At the DFT-PBEsol level, In6MoO12 (space group R-3) shows a unit cell volume (hexagonal axes) of 702.3 Å³ and a number of atoms in the cell of 57.
At the PBE+D3 level, ordered AlP0.5Sb0.5 (space group P-4m2) shows a unit cell volume (4 atoms) of 99.01 Å³.
At the DFT-r2SCAN level, AlSi2P (space group Pmm2) shows a unit cell volume of 245.5 Å³, a number of atoms in the cell of 12 and a volume per atom of 20.46 Å³.
At the PET-OMAD-S (machine-learned potential) level, In2GaPAs2 (space group Pm) shows a unit cell volume (12 atoms) of 305.5 Å³.
According to PET-OMat-S (machine-learned potential), L11 PdPt (space group R-3m) has a unit cell volume (hexagonal axes) of 92.25 Å³, a number of formula units Z of 3 and a volume per atom of 15.37 Å³.
According to DFT-r2SCAN, Ta3TiC4 (space group Pmmm) has a unit cell volume (8 atoms) of 87.08 Å³.
At the DFT-PBEsol level, CuNi5Ag6Al4 (space group Fmm2) shows a unit cell volume of 874.0 Å³ and a number of atoms in the cell of 64.
At the DFT-PBEsol level, Ac4Cu3AgO4SeS3 (space group Cm) shows a unit cell volume (Z = 2) of 583.6 Å³ and a volume per atom of 18.24 Å³.
At the DFT-r2SCAN level, MnCo2H3 (space group Cmmm) shows a unit cell volume of 160.3 Å³ and a number of atoms in the cell of 24.
According to DFT-r2SCAN, Hg2In4Bi3 (space group R-3m) has a unit cell volume (hexagonal axes) of 768.7 Å³ and a number of atoms in the cell of 27.
At the DFT-PBEsol level, MgSnO3 (space group R32) shows a unit cell volume (hexagonal axes, 30 atoms) of 339.4 Å³.
According to DFT-PBEsol, Y2Pd5Si2 (space group P4/mmm) has a unit cell volume of 150.0 Å³ and a number of atoms in the cell of 9.
At the DFT-PBEsol level, Ba3Ga2WO9 (space group P-3m1) shows a unit cell volume of 191.1 Å³, a number of atoms in the cell of 15 and a volume per atom of 12.74 Å³.
According to PET-OMat-S (machine-learned potential), In2GaAlAs4 (space group Pmm2) has a unit cell volume of 212.3 Å³ and a number of formula units Z of 1.
At the PET-OMat-S (machine-learned potential) level, rhombohedral B4C (space group R-3m) shows a unit cell volume (hexagonal axes) of 334.5 Å³ and a number of formula units Z of 9.
At the DFT-r2SCAN level, Sc3VO6 (space group R3) shows a unit cell volume (hexagonal axes) of 339.8 Å³ and a number of formula units Z of 3.
At the PET-OMat-S (machine-learned potential) level, Y3C (space group R-3m) shows a unit cell volume (hexagonal axes, 12 atoms) of 306.2 Å³.
According to PBE+D3(BJ), W2MoS6 (space group Cm) has a unit cell volume (Z = 2) of 311.5 Å³.
According to DFT-r2SCAN, RhNiCuAl3 (space group Cmcm) has a unit cell volume (24 atoms) of 310.8 Å³.
At the HISS level, Mg2Y2Cu2As3P (space group Cm) shows a unit cell volume of 404.3 Å³, a number of formula units Z of 2 and a volume per atom of 20.21 Å³.
According to r²SCAN+D4, Ra2P (space group I4/mmm) has a unit cell volume (Z = 4) of 476.8 Å³.
At the HISS level, Sc2SnTe (space group R3m) shows a unit cell volume (hexagonal axes) of 313.8 Å³ and a number of formula units Z of 3.
At the EAM (force field) level, TaPt8 (space group I4/mmm) shows a unit cell volume (18 atoms) of 276.5 Å³ and a volume per atom of 15.36 Å³.
According to optB86b-vdW, MoWPt8 (space group P4/m) has a unit cell volume of 152.8 Å³ and a number of formula units Z of 1.
According to BLYP, inverse spinel NiFe2O4 (space group Imma) has a unit cell volume of 299.6 Å³ and a number of formula units Z of 4.
According to AM05, ScCoAl5 (space group P4/mmm) has a unit cell volume (Z = 1) of 110.6 Å³.
According to DFT-r2SCAN, V12PtSi3 (space group Pmmm) has a unit cell volume (16 atoms) of 208.2 Å³.
According to DFT-HSE06, CaLa2TiO6 (space group P21/c) has a unit cell volume of 270.2 Å³ and a number of formula units Z of 2.
At the DFT-r2SCAN level, Na3Bi2O6 (space group P2) shows a unit cell volume of 320.5 Å³ and a number of formula units Z of 2.
At the BEEF-vdW level, CaZrN2 (space group R-3m) shows a unit cell volume (hexagonal axes) of 161.9 Å³ and a number of atoms in the cell of 12.
According to DFT-r2SCAN, YRhTe (space group F-43m) has a unit cell volume (Z = 4) of 274.9 Å³.
At the DFT-r2SCAN level, Hf5CoRu4 (space group P4/mmm) shows a unit cell volume (Z = 1) of 166.9 Å³.